Calculated properties

When Ta$_4$ZnGe (space group P4/mcc) is calculated with r2SCAN, the energy above hull is 56 meV/atom, the cohesive energy is 6.41 eV/atom, the states at Fermi level is 0.53 per eV per atom, the unenhanced Sommerfeld coefficient is 7.44 mJ/(mol K²), the density is 14.38 g/cm³ and the formation energy with spin-orbit coupling is -0.219 eV/atom.